- SrMgAg4Sn2 (R-3m): DFT (r2SCAN) energy above the hull (EAH) 92 meV per atom, cohesive energy (E_coh) 2.89 eV atom⁻¹, electronic density of states at the Fermi level N(EF) 0.25 per eV per atom, unrenormalized Sommerfeld coefficient γ0 4.80 mJ/(mol K²), ρ 7.22 g cm⁻³, energy of formation including the spin-orbit interaction -0.206 eV atom⁻¹
- T′-Pr2CuO4 (I4/mmm): DFT (r2SCAN) phonon entropy at 50 K 10.5 J/(mol K), phonon entropy at 100 K 41.3 J/(mol K), phonon entropy at 200 K 107.8 J/(mol K), phonon entropy at 298 K 161.7 J/(mol K), phonon entropy at 600 K 272.3 J/(mol K), phonon entropy at 1000 K 359.1 J/(mol K)
- Ca2RuZn6(0001) surface (P-3m1), 5.8 Å film: PBEsol+DMFT Sommerfeld coefficient 14.985 mJ/(mol K²)
- Ba2Nb15O32 (R-3): DFT (r2SCAN) energy above the hull (EAH) 0.0 meV per atom, cohesive energy (E_coh) 6.80 eV atom⁻¹, electronic density of states at the Fermi level N(EF) 0.20 per eV per atom, unrenormalized Sommerfeld coefficient γ0 23.0 mJ/(mol K²), ρ 5.78 g cm⁻³
- AgCoTe4 (C2/m): r²SCAN+rVV10 energy above the hull (EAH) 40 meV per atom, cohesive energy (E_coh) 3.11 eV atom⁻¹, electronic density of states at the Fermi level N(EF) 0.31 per eV per atom, unrenormalized Sommerfeld coefficient γ0 4.38 mJ/(mol K²), ρ 7.53 g cm⁻³, energy of formation including the spin-orbit interaction -0.072 eV atom⁻¹
- NiSeS(001) surface (P2_13), 5.7 Å film: PBEsol+DMFT Sommerfeld coefficient 33.66 mJ/(mol K²)
- V2Ni12P7 (P-6): DFT (r2SCAN) energy above the hull (EAH) 25 meV per atom, cohesive energy (E_coh) 4.82 eV atom⁻¹, electronic density of states at the Fermi level N(EF) 0.42 per eV per atom, unrenormalized Sommerfeld coefficient γ0 20.6 mJ/(mol K²), ρ 7.14 g cm⁻³
- HfVW2 (F-43m): PBEsol+DMFT Sommerfeld coefficient 14.468 mJ/(mol K²)